Task: estimate the DD-RSH-CAM result for the point defect V(O) in Rh2O3(II)-type In2O3 (on the 4c site with fractional coordinates (0, 0.96, 0.25)) (remark: further charges may be stable).
Answer: transition level above valence band (+2/+1) 3.31 eV, transition level below conduction band (+2/+1) 0.06 eV, transition level above valence band (+1/0) 3.35 eV and transition level below conduction band (+1/0) 0.01 eV

Task: estimate the r2SCAN result for BNTi3 (Cmcm).
Answer: volume 11.6 Å³/atom

Q: What does r2SCAN give for In6Ni6Sr (Immm)?
A: The interband ε2 (0.5 eV) is 77, the interband ε2 (0.75 eV) is 50, the interband ε2 (1 eV) is 39, the interband ε2 (1.25 eV) is 32, the interband ε2 (1.5 eV) is 22 and the interband ε2 (2 eV) is 14.

Q: What does DD-r2SCANH give for Li2Rb2SeTe (P4mm) (keeping the K2Li2SeTe lattice)?
A: The calculated band gap is 4.35 eV.

Task: estimate the r2SCAN result for Rb2ScSi4O10F (P21/m).
Answer: electron density of states mass 0.51 m_e, effective density of conduction states at 300 K 9.2e+18 per cm³, distance to the next conduction band 0.25 eV, hole mass 35 m_e, hole density of states mass 15 m_e and effective density of valence states at 300 K 1.5e+21 per cm³

Task: estimate the r2SCAN+rVV10 result for P2O5 (100)/SrTiO3 (110).
Answer: work of separation 1.12 J/m², shortest distance across 1.50 Å and interface dipole 1.66 eV

Q: What does HSE06 give for F8Pb2V (C2/m)?
A: The calculated band gap is 3.25 eV.

Task: estimate the PBEsol result for Nb4NiPd3Ta4 (I4mm) (at a pressure of 3 GPa).
Answer: calculated band gap 0.00 eV

Q: What does r2SCAN+U give for Cu2HO5P (P2_1/c)?
A: The field gradient Vzz (H) is 3.92 ×10²¹ V/m², the field gradient's asymmetry (H) is 0.03, the quadrupole coupling size (H) is 0.271 MHz, the highest NQR line (H) is 0.205 MHz, the field gradient Vzz (P) is 2.36 ×10²¹ V/m² and the field gradient's asymmetry (P) is 0.74.

Q: What does r2SCAN+rVV10 give for Cl5Hg2Rb (P2_1/m)?
A: The nearest neighbours (Hg–Cl) is 2.32 Å and the nearest neighbours (Rb–Cl) is 3.37 Å.

Task: estimate the r2SCAN result for CdS4Sc2 thiospinel.
Answer: energy above hull 0.0 meV/atom, cohesive energy 4.81 eV/atom and density 3.51 g/cm³

Q: What does r2SCAN give for TiTaNb3 (C2/m)?
A: The states at the Fermi level is 1.42 per eV per atom.